Computed values

formula & symmetry & method & result \\
\hline
rubidium neptunium plutonium sulfide (Rb2NpPu2S6) & C2/m & r²SCAN+rVV10 & mean Rb Bader volume 28.9 Å^3; mean Np Bader volume 19.4 Å^3; mean Pu Bader volume 20.6 Å^3; mean S Bader volume 33.3 Å^3 \\
calcium scandium chromium oxide (CaScCr2O8) & I-4m2 & r²SCAN+U & mean Ca Bader volume 10.7 Å^3; mean Sc Bader volume 8.7 Å^3; mean Cr Bader volume 7.2 Å^3; mean O Bader volume 14.3 Å^3 \\
C15H10MnO7 & C2/c & r²SCAN+rVV10 & mean Mn Bader volume 9.8 Å^3; mean H Bader volume 4.6 Å^3; mean C Bader volume 9.4 Å^3; mean O Bader volume 16.4 Å^3 \\
Sr2Cu2O5 & Pbam & r2SCAN meta-GGA & mean Sr Bader volume 15.4 Å^3; mean Cu Bader volume 9.2 Å^3; mean O Bader volume 12.2 Å^3 \\
lanthanum zinc antimonide (La2ZnSb4) & P-4m2 & r²SCAN+rVV10 & mean La Bader volume 23.1 Å^3; mean Zn Bader volume 16.8 Å^3; mean Sb Bader volume 34.0 Å^3 \\
chromium vanadium selenide (CrVSe4) & P-6m2 & r²SCAN+rVV10 & mean Cr Bader volume 10.2 Å^3; mean V Bader volume 9.8 Å^3; mean Se Bader volume 25.6 Å^3 \\
hafnium oxide (Hf5O2) & C2/c & r2SCAN meta-GGA & mean Hf Bader volume 18.9 Å^3; mean O Bader volume 9.9 Å^3 \\
Ba2Sr4Sb3O2 & I4/mmm & r²SCAN+rVV10 & mean Ba Bader volume 30.5 Å^3; mean Sr Bader volume 19.7 Å^3; mean Sb Bader volume 55.8 Å^3; mean O Bader volume 19.2 Å^3 \\
La2NiGa3 & Cm & r2SCAN meta-GGA & mean La Bader volume 23.0 Å^3; mean Ni Bader volume 18.6 Å^3; mean Ga Bader volume 21.4 Å^3 \\
V3Cr2Ga2 & C2/m & r2SCAN meta-GGA & mean V Bader volume 12.0 Å^3; mean Cr Bader volume 13.3 Å^3; mean Ga Bader volume 16.4 Å^3 \\
lanthanum ruthenium silicide (La2Ru5Si4) & Fmmm & r2SCAN meta-GGA & mean La Bader volume 21.2 Å^3; mean Ru Bader volume 20.0 Å^3; mean Si Bader volume 12.7 Å^3 \\
Gd2Be2GeSi & P-6m2 & r2SCAN meta-GGA & mean Gd Bader volume 18.2 Å^3; mean Be Bader volume 4.7 Å^3; mean Ge Bader volume 31.8 Å^3; mean Si Bader volume 31.5 Å^3 \\
BaScAu & P4/nmm & r2SCAN meta-GGA & mean Ba Bader volume 32.6 Å^3; mean Sc Bader volume 13.8 Å^3; mean Au Bader volume 44.2 Å^3 \\
Mg4Rh2Cu intermetallic & R-3m & r2SCAN meta-GGA & mean Mg Bader volume 6.5 Å^3; mean Rh Bader volume 36.2 Å^3; mean Cu Bader volume 18.2 Å^3 \\
nickel gallium boride (Ni3GaB) & P63/mmc & r2SCAN meta-GGA & mean Ni Bader volume 11.0 Å^3; mean Ga Bader volume 12.3 Å^3; mean B Bader volume 6.5 Å^3 \\
BiN2F3 & P21/m & r²SCAN+rVV10 & mean Bi Bader volume 19.2 Å^3; mean N Bader volume 17.6 Å^3; mean F Bader volume 16.0 Å^3 \\
calcium palladium antimonide (Ca3Pd7Sb4) & C2/m & r2SCAN meta-GGA & mean Ca Bader volume 13.7 Å^3; mean Pd Bader volume 21.1 Å^3; mean Sb Bader volume 24.6 Å^3 \\
barium palladium silicide (BaPd4Si2) & P42/mnm & r2SCAN meta-GGA & mean Ba Bader volume 22.3 Å^3; mean Pd Bader volume 18.4 Å^3; mean Si Bader volume 14.5 Å^3 \\
Sr2Ag9Zn6 intermetallic & P6/mmm & r2SCAN meta-GGA & mean Sr Bader volume 20.1 Å^3; mean Ag Bader volume 23.4 Å^3; mean Zn Bader volume 17.5 Å^3 \\
Ta6NbAl intermetallic & Cmmm & r2SCAN meta-GGA & mean Ta Bader volume 18.3 Å^3; mean Nb Bader volume 16.9 Å^3; mean Al Bader volume 14.5 Å^3 \\
TiPt5Zn4 & P4/mmm & r2SCAN meta-GGA & mean Ti Bader volume 9.4 Å^3; mean Pt Bader volume 18.8 Å^3; mean Zn Bader volume 10.2 Å^3 \\
barium cadmium protactinium sulfide (Ba2CdPaS5) & Cmc21 & r²SCAN+rVV10 & mean Ba Bader volume 26.2 Å^3; mean Cd Bader volume 19.3 Å^3; mean Pa Bader volume 20.5 Å^3; mean S Bader volume 29.9 Å^3 \\
calcium plutonium bromide (CaPu2Br6) & C2/m & r²SCAN+rVV10 & mean Ca Bader volume 13.8 Å^3; mean Pu Bader volume 24.6 Å^3; mean Br Bader volume 37.4 Å^3 \\
Pu3O5N & C2/c & r²SCAN+U & mean Pu Bader volume 15.1 Å^3; mean N Bader volume 13.0 Å^3; mean O Bader volume 11.8 Å^3 \\
SrNb2O3(PO4)2 & R-3m & r2SCAN meta-GGA & mean Sr Bader volume 17.7 Å^3; mean Nb Bader volume 8.9 Å^3; mean P Bader volume 2.8 Å^3; mean O Bader volume 16.0 Å^3 \\
LaGeSi & Immm & r2SCAN meta-GGA & mean La Bader volume 23.1 Å^3; mean Ge Bader volume 24.6 Å^3; mean Si Bader volume 21.6 Å^3 \\
rubidium calcium neptunium oxide (RbCa2NpO6) & R3 & r2SCAN meta-GGA & mean Rb Bader volume 24.0 Å^3; mean Ca Bader volume 12.5 Å^3; mean Np Bader volume 13.7 Å^3; mean O Bader volume 16.8 Å^3 \\
rubidium silver copper fluoride (Rb2AgCu2F7) & I4/mmm & r²SCAN+U & mean Rb Bader volume 24.4 Å^3; mean Ag Bader volume 18.8 Å^3; mean Cu Bader volume 8.4 Å^3; mean F Bader volume 13.3 Å^3 \\
rubidium barium mercury selenide (Rb2BaHg2Se4) & C2/m & r²SCAN+rVV10 & mean Rb Bader volume 29.8 Å^3; mean Ba Bader volume 26.6 Å^3; mean Hg Bader volume 25.8 Å^3; mean Se Bader volume 38.4 Å^3 \\
strontium magnesium nickel oxide (SrMg14NiO16) & Pmmm & r²SCAN+U & mean Sr Bader volume 12.9 Å^3; mean Mg Bader volume 4.6 Å^3; mean Ni Bader volume 8.7 Å^3; mean O Bader volume 14.4 Å^3 \\
ScHf2Pt9 intermetallic & P4/mmm & r2SCAN meta-GGA & mean Sc Bader volume 9.2 Å^3; mean Hf Bader volume 11.3 Å^3; mean Pt Bader volume 17.7 Å^3 \\
disodium dichromate & P-1 & r2SCAN meta-GGA & mean Na Bader volume 8.7 Å^3; mean Cr Bader volume 7.3 Å^3; mean O Bader volume 17.7 Å^3 \\